Simulation summary

| Formula | Space group | System | Functional | Remark | Result | experiment |
|---|---|---|---|---|---|---|
| BaMn2O4 | P21/m | - | r2SCAN+U | - | vibrational entropy (50 K) 11.9 J/(mol K); vibrational entropy (100 K) 39.9 J/(mol K); vibrational entropy (200 K) 99.4 J/(mol K); vibrational entropy (298 K) 149.8 J/(mol K); vibrational entropy (600 K) 257.6 J/(mol K); vibrational entropy (1000 K) 343.0 J/(mol K) | - |
| FeMn3Hf2 | R-3m | +2% axial strain along [0001] at fixed cross-section | PBEsol+DMFT | - | electronic heat capacity coefficient γ 49.932 mJ/(mol K²) | - |
| CaNi2GeAs | I4mm | - | r2SCAN+DMFT at 600 K with a fixed double counting | - | magnetic ions' share of the states at the poorer edge of the gap by DMFT, taken as 0 if there is no gap or a wide band sets it 0.00 %; electronic heat capacity coefficient by DMFT 8.30 mJ/(mol K²) | - |
| CrGeSbO6 | P4_2nm | - | r2SCAN+U | - | isochoric heat capacity (50 K) 9.9 J/(mol K); isochoric heat capacity (100 K) 45.9 J/(mol K); isochoric heat capacity (200 K) 114.3 J/(mol K); isochoric heat capacity (298 K) 155.7 J/(mol K); isochoric heat capacity (600 K) 202.5 J/(mol K); isochoric heat capacity (1000 K) 216.0 J/(mol K) | - |
| In6Ti5Sc | Immm | - | DFT-r2SCAN | - | energy above hull 0.0 meV/atom; cohesive energy 3.80 eV/atom; states at Fermi level 0.41 per eV per atom; unenhanced Sommerfeld coefficient 11.5 mJ/(mol K²); density 6.82 g/cm³ | - |
| NiCo2Sn2 | P-6m2 | - | PBEsol+DMFT | not the ground state | electronic heat capacity coefficient γ 40.895 mJ/(mol K²) | - |
| Hf2Mn2Zn | Immm | - | PBEsol+DMFT | - | electronic heat capacity coefficient γ 16.000 mJ/(mol K²) | - |
| CuRh14Mn | P4/mmm | - | DFT-r2SCAN | - | energy above hull 34 meV/atom; cohesive energy 5.24 eV/atom; states at Fermi level 1.26 per eV per atom; unenhanced Sommerfeld coefficient 47.4 mJ/(mol K²); density 11.87 g/cm³ | - |
| Zn2Cu3Y | P6/mmm | - | DFT-r2SCAN | - | energy above hull 38 meV/atom; cohesive energy 3.38 eV/atom; states at Fermi level 0.51 per eV per atom; unenhanced Sommerfeld coefficient 7.20 mJ/(mol K²); density 7.40 g/cm³ | - |
| Nb8SrO14 | Pbam | - | DFT-r2SCAN | - | vibrational entropy (50 K) 23 J/(mol K); vibrational entropy (100 K) 92 J/(mol K); vibrational entropy (200 K) 269 J/(mol K); vibrational entropy (298 K) 430 J/(mol K); vibrational entropy (600 K) 777 J/(mol K); vibrational entropy (1000 K) 1058 J/(mol K) | - |
| Ag4BaTe3 | P4/mmm | - | r2SCAN+rVV10 | - | isochoric heat capacity (50 K) 134.4 J/(mol K); isochoric heat capacity (100 K) 177.6 J/(mol K); isochoric heat capacity (200 K) 193.6 J/(mol K); isochoric heat capacity (298 K) 196.8 J/(mol K); isochoric heat capacity (600 K) 199.2 J/(mol K); isochoric heat capacity (1000 K) 199.2 J/(mol K) | - |
| SnAuSm | P6_3mc | - | DFT-r2SCAN | - | isochoric heat capacity (50 K) 39.3 J/(mol K); isochoric heat capacity (100 K) 61.5 J/(mol K); isochoric heat capacity (200 K) 71.1 J/(mol K); isochoric heat capacity (298 K) 73.2 J/(mol K); isochoric heat capacity (600 K) 74.4 J/(mol K); isochoric heat capacity (1000 K) 74.7 J/(mol K) | - |
| FeMnYSi2 | I-4m2 | - | DFT-r2SCAN | - | energy above hull 0.0 meV/atom; cohesive energy 4.88 eV/atom; states at Fermi level 0.21 per eV per atom; unenhanced Sommerfeld coefficient 2.50 mJ/(mol K²); density 5.34 g/cm³ | - |
| niobium diselenide (NbSe2) | R-3m | - | PBEsol+DMFT | - | electronic heat capacity coefficient γ 5.520 mJ/(mol K²) | NbSe2 (P63/mmc): Sommerfeld coefficient 20.49 mJ/(mol K²) |
| diniobium carbide (Nb2C) | P-3m1 | - | PBEsol+DMFT | - | electronic heat capacity coefficient γ 2.892 mJ/(mol K²) | Nb2C (orthorhombic): Sommerfeld coefficient 0.84 mJ/(mol K²) (low-temperature specific heat) |
| PtNiMg4S8 | C2/m | +1.6% strain applied along the [100] axis | PBEsol+DMFT | - | electronic heat capacity coefficient γ 9.65 mJ/(mol K²) | - |
| Fe4Y3Ge4 | C2/m | - | DFT-r2SCAN | - | energy above hull 52 meV/atom; cohesive energy 4.75 eV/atom; states at Fermi level 0.46 per eV per atom; unenhanced Sommerfeld coefficient 12.0 mJ/(mol K²); density 6.64 g/cm³ | - |
| Ag5AsO6 | C2/m | - | DFT-r2SCAN | - | energy above hull 72 meV/atom; cohesive energy 3.34 eV/atom; states at Fermi level 0.42 per eV per atom; unenhanced Sommerfeld coefficient 11.9 mJ/(mol K²); density 7.77 g/cm³ | - |
| C10H16CdN6NiO2 | C2/c | - | r2SCAN+rVV10 | - | isochoric heat capacity (50 K) 97 J/(mol K); isochoric heat capacity (100 K) 187 J/(mol K); isochoric heat capacity (200 K) 299 J/(mol K); isochoric heat capacity (298 K) 382 J/(mol K); isochoric heat capacity (600 K) 562 J/(mol K); isochoric heat capacity (1000 K) 698 J/(mol K) | - |
| IrPd | P-6m2 | - | PBEsol+DMFT | - | electronic heat capacity coefficient γ 8.246 mJ/(mol K²) | - |
| VTi4ZrN6 | R3 | - | PBEsol+DMFT | - | electronic heat capacity coefficient γ 13.61 mJ/(mol K²) | - |
| Sr3Ir2O7 | I4/mmm | - | DFT-r2SCAN | - | energy above hull 66 meV/atom; cohesive energy 5.28 eV/atom; states at Fermi level 0.35 per eV per atom; unenhanced Sommerfeld coefficient 10.0 mJ/(mol K²); density 7.94 g/cm³; formation energy with spin-orbit coupling -2.018 eV/atom | - |
| TiIr2Si | Cmcm | - | DFT-r2SCAN | - | energy above hull 65 meV/atom; cohesive energy 6.78 eV/atom; states at Fermi level 0.33 per eV per atom; unenhanced Sommerfeld coefficient 3.12 mJ/(mol K²); density 13.49 g/cm³; formation energy with spin-orbit coupling -0.863 eV/atom | - |
| Mn2YSrO6 | Pmn2_1 | - | r2SCAN+U | - | energy above hull 22 meV/atom; states at Fermi level 0.14 per eV per atom; unenhanced Sommerfeld coefficient 3.2 mJ/(mol K²); density 5.68 g/cm³ | - |
| ordered Ba0.5Ca0.5Ga2O4 | P-31m | - | DFT-r2SCAN | - | isochoric heat capacity (50 K) 28.0 J/(mol K); isochoric heat capacity (100 K) 65.8 J/(mol K); isochoric heat capacity (200 K) 110.6 J/(mol K); isochoric heat capacity (298 K) 135.1 J/(mol K); isochoric heat capacity (600 K) 161.7 J/(mol K); isochoric heat capacity (1000 K) 169.4 J/(mol K) | - |
| D022 niobium trialuminide (NbAl3) | I4/mmm | - | PET-OMAD-S (machine-learned potential) | - | lowest optical phonon at the zone centre (negative if imaginary) 176.9 cm⁻¹; mean linear thermal expansion coefficient at 300 K 15.21 10⁻⁶/K; thermal expansion coefficient across the c axis at 300 K 13.23 10⁻⁶/K; thermal expansion coefficient along the c axis at 300 K 19.16 10⁻⁶/K; mean Grüneisen parameter at 300 K 2.227; heat capacity at constant pressure at 300 K 91.12 J/(mol K) | - |
| amorphous Te-Ge-As-Se (21 at.% Ge, 18 at.% As and 14 at.% Se, balance Te) | - | - | r2SCAN+rVV10 | a learned potential made the glass | vibrational entropy at 300 K 5.39 k_B per atom; zero-point energy 22.8 meV/atom | - |
| Tl3AsSe3 | R3m | - | r2SCAN+rVV10 | - | isochoric heat capacity (50 K) 112.0 J/(mol K); isochoric heat capacity (100 K) 147.0 J/(mol K); isochoric heat capacity (200 K) 165.9 J/(mol K); isochoric heat capacity (298 K) 170.1 J/(mol K); isochoric heat capacity (600 K) 173.6 J/(mol K); isochoric heat capacity (1000 K) 174.3 J/(mol K) | heat capacity 176 J/(mol K) (hexagonal, single crystal) |
| HfZrZn2Al | Amm2 | - | DFT-r2SCAN | - | energy above hull 36 meV/atom; cohesive energy 4.10 eV/atom; states at Fermi level 0.41 per eV per atom; unenhanced Sommerfeld coefficient 4.85 mJ/(mol K²); density 8.10 g/cm³; formation energy with spin-orbit coupling -0.383 eV/atom | - |
| 1T-manganese diselenide (MnSe2) | P-3m1 | - | r2SCAN+rVV10 | - | energy above hull 0.0 meV/atom; cohesive energy 3.64 eV/atom; states at Fermi level 0.28 per eV per atom; unenhanced Sommerfeld coefficient 1.95 mJ/(mol K²); density 5.66 g/cm³ | - |
| KInC2O6 | R-3 | - | DFT-r2SCAN | - | vibrational entropy (50 K) 17 J/(mol K); vibrational entropy (100 K) 57 J/(mol K); vibrational entropy (200 K) 132 J/(mol K); vibrational entropy (298 K) 190 J/(mol K); vibrational entropy (600 K) 318 J/(mol K); vibrational entropy (1000 K) 430 J/(mol K) | - |
| Ni4SiB | Pnma | - | r2SCAN, quasi-harmonic to first order, at constant pressure, with the electrons' part, if any | - | heat capacity at constant pressure at 300 K by r2SCAN 133.2 J/(mol K) | - |